Au3NaS2 (Fd-3m, cubic) | MACE-MPA-0 (machine-learned potential) | volume of the unit cell (Z = 16) 2003 Å³ | volume per atom 20.87 Å³
MoW3Ta3 (R3m, rhombohedral) | DFT-r2SCAN | volume of the unit cell (hexagonal axes, Z = 3) 348.4 Å³
Ra2SH2 (I4/mmm) | LAK | volume of the unit cell (Z = 2) 259.5 Å³
Sn3KSbTe5 (R3m, rhombohedral) | r²SCAN+rVV10 | volume of the unit cell (hexagonal axes) 1001 Å³ | number of formula units Z 3
IrLaSi3 (I4mm, tetragonal) | PET-OMAD-S (machine-learned potential) | volume of the unit cell (Z = 2) 176.7 Å³
Al3Co5 (Cmmm, orthorhombic) | DFT-r2SCAN | volume of the unit cell (16 atoms) 182.7 Å³
Ti2SrBaO6 (R3m, rhombohedral) | rigid-ion Morse (force field) (remark: doubtful) | volume of the unit cell (hexagonal axes) 373.9 Å³ | number of atoms in the cell 30
VCr4MnS8 (Pm, monoclinic) | DFT-r2SCAN | volume of the unit cell 238.8 Å³ | number of atoms in the cell 14
CsRbCa2Cl6 (P4/mmm) | PET-OMat-S (machine-learned potential) | volume of the unit cell 323.2 Å³ | number of formula units Z 1
Hf2V2C3 (I4/mmm) | DFT-PBEsol | volume of the unit cell (Z = 2) 166.2 Å³
Pd7Au3 (C2/m, monoclinic) | EAM (force field) | volume of the unit cell 307.7 Å³ | number of formula units Z 2
NaO (Immm, orthorhombic) | DFT-PBE | volume of the unit cell (8 atoms) 109.2 Å³
V2Ti3ZrN6 (Pmm2, orthorhombic) | PET-MAD-S 1.6 (machine-learned potential) | volume of the unit cell 116.5 Å³ | number of formula units Z 1 | volume per atom 9.704 Å³
MnY2KO5 (Immm, orthorhombic) | DFT-PBEsol | volume of the unit cell 237.6 Å³ | number of atoms in the cell 18 | volume per atom 13.20 Å³
GeSn3O4 (P4/mmm, tetragonal) | rev-vdW-DF2 | volume of the unit cell 126.7 Å³ | number of formula units Z 1
ZrPbF6 (C2/m, monoclinic) | DFT-r2SCAN | volume of the unit cell 443.5 Å³ | number of formula units Z 4